LaBi3S6 (lanthanum bismuth sulfide) [P21/m] | r²SCAN+rVV10 | Cv (T = 50 K) 86 J/(mol K) | Cv (T = 100 K) 163 J/(mol K) | Cv (T = 200 K) 220 J/(mol K) | Cv (T = 298 K) 235 J/(mol K) | Cv (T = 600 K) 246 J/(mol K) | Cv (T = 1000 K) 248 J/(mol K)
Fe3B2 [P4/mbm], at 6 GPa | PBEsol+DMFT | electronic specific heat coefficient Cel/T 76.60 mJ/(mol K²)
TiNiC (titanium nickel carbide) [P-62m] | r2SCAN meta-GGA | E_hull 233 meV per atom | cohesive energy per atom 6.07 eV/atom | density of states at the Fermi level 0.23 per eV per atom | bare Sommerfeld coefficient 1.59 mJ/(mol K²) | density 6.82 g/cm³
scheelite-type praseodymium arsenate (PrAsO4) | r2SCAN meta-GGA | vibrational contribution to the entropy at 50 K 7.2 J/(mol K) | vibrational contribution to the entropy at 100 K 28.8 J/(mol K) | vibrational contribution to the entropy at 200 K 76.2 J/(mol K) | vibrational contribution to the entropy at 298 K 115.8 J/(mol K) | vibrational contribution to the entropy at 600 K 203.4 J/(mol K) | vibrational contribution to the entropy at 1000 K 275.4 J/(mol K)
amorphous (In2O3)0.414(Ga2O3)0.31(SnO2)0.276 | r²SCAN+rVV10 (remark: a learned potential made the glass) | S_vib at room temperature 2.51 k_B per atom | zero-point vibrational energy 65.5 meV per atom
Cu7ZnAl4 intermetallic [P-1] | r2SCAN meta-GGA | E_hull 48 meV per atom | cohesive energy per atom 3.76 eV/atom | density of states at the Fermi level 0.18 per eV per atom | bare Sommerfeld coefficient 5.2 mJ/(mol K²) | density 6.78 g/cm³
Ti6InPb intermetallic [Pm-3] | PET-OMAD-S (machine-learned potential) | lowest zone-center optical phonon frequency (negative if imaginary) 76.25 cm^-1 | orientation-averaged linear thermal expansion coefficient αL(300 K) 12.11 10⁻⁶/K | Grüneisen coefficient at a temperature of 300 K 1.743 | heat capacity at constant pressure (300 K) 193.12 J/(mol K) | S at 298.15 K 271.92 J/(mol K)
Fe5B3 (iron boride) [I4/mcm] | r2SCAN meta-GGA | heat capacity at constant pressure (T = 300 K) 160.8 J/(mol K) | mass-specific heat capacity at room temperature 0.516 J g⁻¹ K⁻¹ | electronic heat capacity 2.4 J/(mol K)
TaCr4Al intermetallic [F-43m] | r2SCAN meta-GGA | E_hull 192 meV per atom | cohesive energy per atom 4.18 eV/atom | density of states at the Fermi level 0.41 per eV per atom | bare Sommerfeld coefficient 5.82 mJ/(mol K²) | density 8.81 g/cm³ | ΔEf with SOC 0.068 eV/atom
La2Ni4PtAs3 (lanthanum nickel platinum arsenide) [P-4m2] | r2SCAN meta-GGA | E_hull 79 meV per atom | cohesive energy per atom 4.91 eV/atom | density of states at the Fermi level 0.71 per eV per atom | bare Sommerfeld coefficient 16.7 mJ/(mol K²) | density 9.06 g/cm³ | ΔEf with SOC -0.825 eV/atom
Ra2N2I [C2/c] | r²SCAN+rVV10 | E_hull 0.0 meV per atom | cohesive energy per atom 3.96 eV/atom | density of states at the Fermi level 0.34 per eV per atom | bare Sommerfeld coefficient 4.05 mJ/(mol K²) | density 6.98 g/cm³ | ΔEf with SOC -1.078 eV/atom
PtIn2Se5 (platinum indium selenide) [I-4m2] | PET-MAD, harmonic, at constant volume, on a structure that the potential relaxed and DFT didn't | lattice specific heat Cv at 298 K (harmonic phonons, ML potential) 191.2 J/(mol K)
gamma-copper(I) iodide (CuI) [F-43m] | r²SCAN, harmonic | high-to-low edge ratio of the lowest-lying vibrational band gap at the r2SCAN level (1 if no gap opens) 1 | zero-point energy (ZPE) calculated with r2SCAN 18.8 meV per atom | phonon entropy at 298 K calculated with r2SCAN 92.0 J/(mol K) [experiment: standard entropy 96.7 J/(mol K) (298 K)]
Mg4NiPd intermetallic [P4/mmm] | r2SCAN meta-GGA | E_hull 38 meV per atom | cohesive energy per atom 2.89 eV/atom | density of states at the Fermi level 0.40 per eV per atom | bare Sommerfeld coefficient 5.58 mJ/(mol K²) | density 4.24 g/cm³
Mg3ScN3 [P63/mmc] | PET-MAD, harmonic, at constant volume, on a structure that the potential relaxed and DFT didn't | lattice specific heat Cv at 298 K (harmonic phonons, ML potential) 130.9 J/(mol K)
MgTaNi2 intermetallic [P4/mmm] | r2SCAN meta-GGA | lowest zone-center optical phonon frequency (negative if imaginary) 145.4 cm^-1 | orientation-averaged linear thermal expansion coefficient αL(300 K) 7.468 10⁻⁶/K | Grüneisen coefficient at a temperature of 300 K 0.965 | heat capacity at constant pressure (300 K) 96.44 J/(mol K) | S at 298.15 K 134.64 J/(mol K)
CoGaAl2 intermetallic [Cmcm] | r2SCAN meta-GGA | E_hull 98 meV per atom | cohesive energy per atom 3.92 eV/atom | density of states at the Fermi level 0.19 per eV per atom | bare Sommerfeld coefficient 1.76 mJ/(mol K²) | density 5.48 g/cm³
MgIn3Sn intermetallic [P21/c] | r2SCAN meta-GGA | cohesive energy per atom 2.45 eV/atom | density of states at the Fermi level 0.40 per eV per atom | bare Sommerfeld coefficient 4.75 mJ/(mol K²) | density 6.31 g/cm³ | ΔEf with SOC -0.012 eV/atom
LaCoGe (lanthanum cobalt germanide) [P4/nmm], on the lattice of LaCoSi | PBEsol+DMFT | electronic specific heat coefficient Cel/T 8.304 mJ/(mol K²)
Ce2YSc3P6 (cerium yttrium scandium phosphide) [C2/m] | r2SCAN meta-GGA | E_hull 33 meV per atom | cohesive energy per atom 5.42 eV/atom | density of states at the Fermi level 0.67 per eV per atom | bare Sommerfeld coefficient 19.0 mJ/(mol K²) | density 4.41 g/cm³
SrGaSn5 [P3m1] | PET-MAD, harmonic, on a structure that the potential relaxed and DFT didn't | MLIP ratio of the top to the bottom of the first phonon gap (1 if gapless) 1.05 | vibrational zero-point energy calculated with a machine learning force field 21.9 meV per atom | harmonic lattice entropy at 298 K from ML force field phonons 301.7 J/(mol K)
TiW2Al5 intermetallic [P4/mmm], +1% uniaxial strain along [110] | PBEsol+DMFT | electronic specific heat coefficient Cel/T 11.760 mJ/(mol K²)
ordered RhIn0.25Ga0.75 [I4/mmm] | r2SCAN meta-GGA | E_hull 45 meV per atom | cohesive energy per atom 4.72 eV/atom | density of states at the Fermi level 0.34 per eV per atom | bare Sommerfeld coefficient 1.60 mJ/(mol K²) | density 10.68 g/cm³
K2(HF)4(HF2)F [P21/c] | r2SCAN meta-GGA | Cv (T = 50 K) 81 J/(mol K) | Cv (T = 100 K) 147 J/(mol K) | Cv (T = 200 K) 193 J/(mol K) | Cv (T = 298 K) 220 J/(mol K) | Cv (T = 600 K) 274 J/(mol K) | Cv (T = 1000 K) 308 J/(mol K)
LaScSn [P4/nmm] | r2SCAN meta-GGA | E_hull 0.0 meV per atom | cohesive energy per atom 4.52 eV/atom | density of states at the Fermi level 0.61 per eV per atom | bare Sommerfeld coefficient 4.29 mJ/(mol K²) | density 5.64 g/cm³ | ΔEf with SOC -0.779 eV/atom
BiCo2O6 (bismuth cobalt oxide) [P-31m] | r²SCAN+U | E_hull 99 meV per atom | density of states at the Fermi level 0.58 per eV per atom | bare Sommerfeld coefficient 12.33 mJ/(mol K²) | density 7.65 g/cm³ | ΔEf with SOC -0.927 eV/atom
RuSi4P4 [P1] | r²SCAN, quasi-harmonic to first order, at constant pressure, with the electrons' part, if any | Cp(300 K) from r2SCAN 180.9 J/(mol K)
Ti6Bi2N (titanium bismuth nitride), film with its surfaces parallel to the (0001) planes, about 14 Å thick (on the ordered crystal's own axes) | PBEsol+DMFT | electronic specific heat coefficient Cel/T 43.848 mJ/(mol K²)
Cu2CdSnSe3S [Cm] | r2SCAN meta-GGA | vibrational contribution to the entropy at 50 K 49.6 J/(mol K) | vibrational contribution to the entropy at 100 K 124.8 J/(mol K) | vibrational contribution to the entropy at 200 K 236.0 J/(mol K) | vibrational contribution to the entropy at 298 K 310.4 J/(mol K) | vibrational contribution to the entropy at 600 K 445.6 J/(mol K) | vibrational contribution to the entropy at 1000 K 547.2 J/(mol K)
ordered Nb0.25Ta0.75 [Immm], at 8 GPa | PBEsol+DMFT | electronic specific heat coefficient Cel/T 3.081 mJ/(mol K²)
Ti2MoTe6 (titanium molybdenum telluride) [C2/m] | PBEsol+DMFT | electronic specific heat coefficient Cel/T 24.921 mJ/(mol K²)
Re2FeSn3 intermetallic [Cmmm] | PBEsol+DMFT | electronic specific heat coefficient Cel/T 67.92 mJ/(mol K²)